Calculated properties

kappa-alumina, O self-interstitial by r²SCAN with HSE06 band edges (remark: further charges may be stable) => zero phonon line (hole capture at charge -1) 3.92 eV, relaxation energy (hole capture at charge -1) 2.68 eV, mean phonon energy (hole capture at charge -1) 45 meV, lower bound on the Huang Rhys factor (hole capture at charge -1) 59.4, classical barrier to nonradiative capture (hole capture at charge -1) 0.14 eV, emission peak if radiative (hole capture at charge -1) 1.24 eV
Ba<sub>4</sub>Au<sub>2</sub>N (space group P2<sub>1</sub>/m, No. 11) by DFT (r2SCAN) => resistivity times mean free path along worst axis 91.2 ×10⁻¹⁶ Ω m²
zirconium triiodide (ZrI<sub>3</sub>) (space group Pmmn, No. 59) by vdW-DF3-opt2 => calculated band gap 0.00 eV
rubidium iodide (100) (Fm-3m)/potassium iodide (100) (Fm-3m) junction by r²SCAN+rVV10 => work of separation 0.316 J/m², shortest distance across 3.54 Å, interface dipole -0.267 eV
Zn<sub>2</sub>Sn<sub>2</sub>AsP<sub>3</sub> (space group C2, No. 5), Sn vacancy by r²SCAN with HSE06 band edges (remark: further charges may be stable) => zero phonon line (electron capture at charge +2) 1.23 eV, relaxation energy (electron capture at charge +2) 0.50 eV, emission peak if radiative (electron capture at charge +2) 0.72 eV, emission width at 300 K (electron capture at charge +2) 0.39 eV
MnFeSn (space group Pnma, No. 62), -3.6% biaxial strain parallel to (001) by DFT (PBEsol) => density of states within about 0.4 eV of the Fermi level 0.827 states/eV per atom, spin polarisation near the Fermi level -32.89 %, largest spin moment on one atom 2.610 μB, energy relative to the unstrained cell 31.95 meV/atom, mean in-plane stress, positive in tension -10.25 GPa
WMo<sub>3</sub>SSe<sub>7</sub> (space group P3m1, No. 156), pressure: 6 GPa by GFN1-xTB (tight binding) => volume 17.7 Å³/atom
zirconium diarsenide (ZrAs<sub>2</sub>) (space group Pnma, No. 62), electrons by HSE06 + SOC => Seebeck coefficient at 300 K (doping 1e+18 per cm³) -6 μV/K, Seebeck coefficient at 300 K (doping 1e+19 per cm³) -6 μV/K, Seebeck coefficient at 300 K (doping 1e+20 per cm³) -8 μV/K, Seebeck coefficient at 300 K (doping 1e+21 per cm³) -13 μV/K